First-principles data

## CaMg3O4 (Cmmm)
r2SCAN0 results
magnetic moment: 0.00 μB per formula unit

## ferberite (iron(II) tungstate)
PBE0 results
remark: in its own antiferromagnetic order
magnetic moment: 0.00 μB per formula unit

## Pu2O3 (P-3m1)
PBEsol results
remark: other calculations of this phase find no net moment
magnetic moment: 10.0 μB per formula unit

## FeCo8 (C2/m)
r²SCAN results
remark: another spin order may be lower
magnetic moment: 17.44 μB per formula unit

## Li2Mn2OS2 (I4/mmm)
r²SCAN results
magnetic moment: 0.00 μB per formula unit

## MoReS3Se (P3m1)
rSCAN results
remark: another spin order may be lower
magnetic moment: 0.76 μB per formula unit

## DyHTe (P-6m2)
PBE results
remark: 4f moments left out
magnetic moment: 0.00 μB per formula unit

## Rb2SnTa2O7 (Fmm2)
r²SCAN results
magnetic moment: 0.00 μB per formula unit

## Fe3CoPd2 (P4/mmm)
LDA+SOC results
remark: another spin order may be lower
magnetic moment: 10.54 μB per formula unit

## cadmium metatantalate (Cc)
r²SCAN results
magnetic moment: 0.00 μB per formula unit

## L10 FeNi (P4/mmm)
PBEsol results
magnetic moment: 3.15 μB per formula unit

## Co6Hf (P-6m2)
r²SCAN results
magnetic moment: 9.90 μB per formula unit

## FeMnZn (I4mm)
r²SCAN results
magnetic moment: 6.29 μB per formula unit

## InKSe2 (I-42d)
r²SCAN results
magnetic moment: 0.00 μB per formula unit

## AgGeSbSe3 (P31)
r²SCAN results
magnetic moment: 0.00 μB per formula unit

## CaCr2F10 (C2)
r2SCAN+U results
magnetic moment: 0.00 μB per formula unit

## CaCuF6Rb (Imma)
r²SCAN results
magnetic moment: 0.00 μB per formula unit

## Ca3O4Y (Pm-3m)
r²SCAN results
magnetic moment: 0.00 μB per formula unit

## IrSi2 (P4/mmm)
r²SCAN results
magnetic moment: 0.4 μB per formula unit

## Mg2Cu3Zn (P-3m1)
r2SCAN+rVV10 results
magnetic moment: 0.00 μB per formula unit

## Fe2O24P6TeV3 (P1)
r2SCAN+U results
magnetic moment: 0.00 μB per formula unit

## melilite-type Be2GeO7Sm2
r2SCAN+rVV10 results
remark: 4f moments left out
magnetic moment: 0.00 μB per formula unit

## gadolinium disulfide (P21/c)
r2SCANh results
remark: other calculations of this phase find no net moment
magnetic moment: 7.00 μB per formula unit

## CsK2MnS4 (I-42m)
LDA+U results
remark: another spin order may be lower
magnetic moment: 2.0 μB per formula unit

## NdC4SeI (P-3m1)
r²SCAN results
remark: 4f moments left out
magnetic moment: 0.00 μB per formula unit

## AsRh3Sc (I4mm)
r²SCAN results
magnetic moment: 0.00 μB per formula unit

## N4NiWZr (P1)
r²SCAN results
magnetic moment: 0.00 μB per formula unit

## PRuV (F-43m)
r²SCAN results
magnetic moment: 0.00 μB per formula unit

## NdCuGa3 (I4mm)
HSE06 results
remark: other calculations of this phase find no net moment
magnetic moment: 3.10 μB per formula unit

## Hf3K2S3Se3 (Cm)
r2SCAN+rVV10 results
magnetic moment: 0.00 μB per formula unit

## cobalt orthoborate kotoite
r²SCAN results
remark: the magnetic order is undecided
magnetic moment: 3.00 μB per formula unit

## delafossite silver aluminum oxide (R-3m)
r2SCAN+rVV10 results
magnetic moment: 0.00 μB per formula unit